Simulation summary

formula & space group & functional & remark & total spin moment [μB per formula unit] \\
\hline
orthorhombic LaYO3 & Pnma & HSE06 & - & 0.00 \\
Pt4 Si3 Zn1 & R3 & PBEsol & - & 0.00 \\
Co3 Ni5 & P2/m & SCAN+rVV10 & - & 9.03 \\
Ag1 Cu4 Na3 O8 & Pmm2 & r²SCAN+U & - & 0.00 \\
NiPd2Cu & P4/mmm & r2SCAN & - & 1.3 \\
cobaltosic oxide & Fd$\bar{3}$m & optB86b-vdW & in its own antiferromagnetic order & 0.00 \\
Cs2 S5 Si1 Ti1 & P$\bar{1}$ & r²SCAN+rVV10 & - & 0.00 \\
Ag5 Eu1 & P6/mmm & PBE & - & 7.18 \\
B1 Mg2 Ni3 & P4$_{3}$32 & PBE & - & 0.00 \\
Ag1 I2 K5 O2 & Pbam & r2SCAN & - & 0.00 \\
BaPdAl4 & Pmma & r2SCAN & - & 0.00 \\
Fe6 Ir1 Ni3 Ru2 & Cmmm & r2SCAN & another spin order may be lower & 23.16 \\
Sm2Mn3Sb4S12 & C2/m & HSEsol & in its own antiferromagnetic order; 4f moments left out & 0.00 \\
orthorhombic lanthanum disulphide & - & r2SCAN & - & 0.00 \\
β-Mn2V2O7 & C2/m & HSE12 & - & 10.00 \\
Cr1 K1 O6 Os1 & P312 & HSE06 & other calculations of this phase find no net moment & 3.00 \\
Ti29N31 & P4/mmm & r2SCAN & - & 0.00 \\
Cl6 Rb2 Se1 & Fm$\bar{3}$m & PBE & - & 0.00 \\
Sc2Os3Ir & P63/mmc & r2SCAN & - & 0.00 \\
strontium thioaluminate & P2$_{1}$ & r2SCAN & - & 0.00 \\
Mg1 Ru30 Si1 Zn4 & C2/m & r2SCAN & the magnetic order is undecided & 0.31 \\
Sc5Co2 & C2/c & r2SCAN & - & 0.00 \\
C2 Nb4 Si1 & Cmcm & r2SCAN & - & 0.00 \\
Nb8 V1 & I4/mmm & r2SCAN & - & 0.00 \\
N4 V1 Zr3 & Pm$\bar{3}$m & PBEsol & - & 0.00 \\
Mn2 O7 Y2 & Fd$\bar{3}$m & r²SCAN+U & - & 6.00 \\
MoCo2 & Fd-3m & r2SCAN & another spin order may be lower & 4.00 \\
Co1 I1 Se1 & Pmmn & r²SCAN+rVV10 & - & 0.1 \\
Sr8Al12SbO24I & P-43m & r2SCAN & - & 0.00 \\
Zr3GeN & Cmcm & r2SCAN & - & 0.00 \\
Fe1 Ir1 Zn6 & Pmm2 & r²SCAN+rVV10 & not the ground state & 2.35 \\
sodium metaphosphate & R32 & r2SCAN & - & 0.00 \\